crystal; symmetry; method; result
rhombohedral Y8Si3AsTe4; R-3m, no. 166; r2SCAN+rVV10; "unscreened free-electron (Drude) plasma energy 2.72 eV; minimum Drude plasma frequency over polarization directions 2.48 eV; lowest plasmon frequency 0.70 eV; extent of the optically clear region above the plasmon energy 0.01 eV; αs (opaque sample) 63 %; luminous transmittance T_lum for a 10 nm thin film 41 %"
monoclinic ScPt2Al2 intermetallic; P2_1/m, no. 11; r2SCAN; "unscreened free-electron (Drude) plasma energy 3.20 eV; minimum Drude plasma frequency over polarization directions 1.96 eV; lowest plasmon frequency 16.90 eV; αs (opaque sample) 47 %; luminous transmittance T_lum for a 10 nm thin film 25 %; hyperbolic bandwidth 0.00 eV"
trigonal Ti6O2N; P-31m, no. 162; r2SCAN; "unscreened free-electron (Drude) plasma energy 2.76 eV; minimum Drude plasma frequency over polarization directions 2.69 eV; αs (opaque sample) 47 %; luminous transmittance T_lum for a 10 nm thin film 23 %; hyperbolic bandwidth 0.00 eV"
orthorhombic Ag4AuAl intermetallic; Cmmm, no. 65; r2SCAN; "unscreened free-electron (Drude) plasma energy 7.77 eV; minimum Drude plasma frequency over polarization directions 7.17 eV; localized surface plasmon resonance quality factor −ε1/ε2 at 633 nm 2.9; αs (opaque sample) 17 %; luminous transmittance T_lum for a 10 nm thin film 45 %; hyperbolic bandwidth 0.00 eV"
LaNi4Zn8; I4/mmm; r2SCAN; "unscreened free-electron (Drude) plasma energy 4.61 eV; minimum Drude plasma frequency over polarization directions 3.42 eV; lowest plasmon frequency 13.11 eV; localized surface plasmon resonance quality factor −ε1/ε2 at 633 nm 0.16; αs (opaque sample) 36 %; luminous transmittance T_lum for a 10 nm thin film 26 %"
hexagonal CaAg2In intermetallic; P6_3/mmc, no. 194; r2SCAN; "unscreened free-electron (Drude) plasma energy 5.64 eV; minimum Drude plasma frequency over polarization directions 4.83 eV; lowest plasmon frequency 10.50 eV; localized surface plasmon resonance quality factor −ε1/ε2 at 633 nm 1.5; αs (opaque sample) 28 %; luminous transmittance T_lum for a 10 nm thin film 51 %"
LaZrIr; P4/nmm; r2SCAN; "unscreened free-electron (Drude) plasma energy 4.53 eV; minimum Drude plasma frequency over polarization directions 4.32 eV; lowest plasmon frequency 12.32 eV; αs (opaque sample) 47 %; luminous transmittance T_lum for a 10 nm thin film 32 %; hyperbolic bandwidth 0.00 eV"
tetragonal LaPdPO; P4/nmm, no. 129; r2SCAN; "unscreened free-electron (Drude) plasma energy 4.08 eV; minimum Drude plasma frequency over polarization directions 0.46 eV; lowest plasmon frequency 1.68 eV; extent of the optically clear region above the plasmon energy 0.22 eV; αs (opaque sample) 57 %; luminous transmittance T_lum for a 10 nm thin film 53 %"
tetragonal Hf3Pd12Zn intermetallic; P4/mmm, no. 123; r2SCAN; "unscreened free-electron (Drude) plasma energy 3.36 eV; minimum Drude plasma frequency over polarization directions 2.33 eV; lowest plasmon frequency 9.54 eV; αs (opaque sample) 46 %; luminous transmittance T_lum for a 10 nm thin film 10 %; hyperbolic bandwidth 0.00 eV"
Zn5GaAl6; P2/m; r2SCAN; "unscreened free-electron (Drude) plasma energy 11.07 eV; minimum Drude plasma frequency over polarization directions 10.89 eV; lowest plasmon frequency 14.73 eV; localized surface plasmon resonance quality factor −ε1/ε2 at 633 nm 0.67; αs (opaque sample) 12 %; luminous transmittance T_lum for a 10 nm thin film 8 %"
MoRh5Pt6; Immm; r2SCAN; "unscreened free-electron (Drude) plasma energy 4.53 eV; minimum Drude plasma frequency over polarization directions 4.22 eV; localized surface plasmon resonance quality factor −ε1/ε2 at 633 nm 0.77; αs (opaque sample) 22 %; luminous transmittance T_lum for a 10 nm thin film 11 %; hyperbolic bandwidth 0.00 eV"
monoclinic Rh3PdB2 (rhodium palladium boride); Pm, no. 6; r2SCAN; "unscreened free-electron (Drude) plasma energy 4.11 eV; minimum Drude plasma frequency over polarization directions 3.59 eV; lowest plasmon frequency 20.50 eV; localized surface plasmon resonance quality factor −ε1/ε2 at 633 nm 0.22; αs (opaque sample) 40 %; luminous transmittance T_lum for a 10 nm thin film 27 %"
rhombohedral La3SeS3; R-3, no. 148; r2SCAN+rVV10; "unscreened free-electron (Drude) plasma energy 1.99 eV; minimum Drude plasma frequency over polarization directions 1.80 eV; lowest plasmon frequency 1.29 eV; extent of the optically clear region above the plasmon energy 0.00 eV; αs (opaque sample) 77 %; luminous transmittance T_lum for a 10 nm thin film 81 %"
hexagonal YbTa2B6 (ytterbium tantalum boride); P6/mmm, no. 191; r2SCAN; "unscreened free-electron (Drude) plasma energy 3.13 eV; minimum Drude plasma frequency over polarization directions 2.53 eV; lowest plasmon frequency 21.80 eV; αs (opaque sample) 41 %; luminous transmittance T_lum for a 10 nm thin film 24 %; hyperbolic bandwidth 0.00 eV"
monoclinic Sc6P3Se2S; C2/m, no. 12; r2SCAN; "unscreened free-electron (Drude) plasma energy 4.23 eV; minimum Drude plasma frequency over polarization directions 3.48 eV; lowest plasmon frequency 1.54 eV; extent of the optically clear region above the plasmon energy 0.00 eV; αs (opaque sample) 58 %; luminous transmittance T_lum for a 10 nm thin film 56 %"
La3Ni2Rh2Ge4; Immm; r2SCAN; "unscreened free-electron (Drude) plasma energy 2.70 eV; minimum Drude plasma frequency over polarization directions 2.37 eV; lowest plasmon frequency 14.33 eV; αs (opaque sample) 49 %; luminous transmittance T_lum for a 10 nm thin film 29 %; hyperbolic bandwidth 0.00 eV"
Au2GaAl3; P-4m2; r2SCAN; "unscreened free-electron (Drude) plasma energy 7.65 eV; minimum Drude plasma frequency over polarization directions 7.42 eV; lowest plasmon frequency 15.26 eV; localized surface plasmon resonance quality factor −ε1/ε2 at 633 nm 0.95; αs (opaque sample) 30 %; luminous transmittance T_lum for a 10 nm thin film 56 %"
tetragonal Sr2Ag4ZnAl3 intermetallic; P-4m2, no. 115; r2SCAN; "unscreened free-electron (Drude) plasma energy 5.17 eV; minimum Drude plasma frequency over polarization directions 4.73 eV; lowest plasmon frequency 9.51 eV; localized surface plasmon resonance quality factor −ε1/ε2 at 633 nm 1.0; αs (opaque sample) 26 %; luminous transmittance T_lum for a 10 nm thin film 33 %"
Zn7Ga4Al; P-3m1; r2SCAN; "unscreened free-electron (Drude) plasma energy 10.27 eV; minimum Drude plasma frequency over polarization directions 9.28 eV; lowest plasmon frequency 13.38 eV; localized surface plasmon resonance quality factor −ε1/ε2 at 633 nm 1.7; αs (opaque sample) 12 %; luminous transmittance T_lum for a 10 nm thin film 11 %"
tetragonal Zr6IrPd intermetallic; I4/mmm, no. 139; r2SCAN; "unscreened free-electron (Drude) plasma energy 3.65 eV; minimum Drude plasma frequency over polarization directions 3.45 eV; lowest plasmon frequency 15.83 eV; localized surface plasmon resonance quality factor −ε1/ε2 at 633 nm 0.39; αs (opaque sample) 36 %; luminous transmittance T_lum for a 10 nm thin film 22 %"
tetragonal Sc3P2Se; I4/mmm, no. 139; r2SCAN; "unscreened free-electron (Drude) plasma energy 4.33 eV; minimum Drude plasma frequency over polarization directions 4.15 eV; lowest plasmon frequency 1.14 eV; extent of the optically clear region above the plasmon energy 0.00 eV; αs (opaque sample) 60 %; luminous transmittance T_lum for a 10 nm thin film 44 %"
trigonal LaScPd2Si2 (lanthanum scandium palladium silicide); P-3m1, no. 164; r2SCAN; "unscreened free-electron (Drude) plasma energy 4.10 eV; minimum Drude plasma frequency over polarization directions 3.76 eV; lowest plasmon frequency 13.60 eV; αs (opaque sample) 52 %; luminous transmittance T_lum for a 10 nm thin film 33 %; hyperbolic bandwidth 0.00 eV"
ScTi2PtN; I4/mcm; r2SCAN; "unscreened free-electron (Drude) plasma energy 2.38 eV; minimum Drude plasma frequency over polarization directions 2.07 eV; lowest plasmon frequency 13.17 eV; αs (opaque sample) 47 %; luminous transmittance T_lum for a 10 nm thin film 25 %; hyperbolic bandwidth 0.00 eV"
tetragonal TlLaO (thallium lanthanum oxide); P4/nmm, no. 129; r2SCAN; "unscreened free-electron (Drude) plasma energy 3.50 eV; minimum Drude plasma frequency over polarization directions 1.47 eV; lowest plasmon frequency 12.57 eV; αs (opaque sample) 47 %; hyperbolic bandwidth 0.27 eV"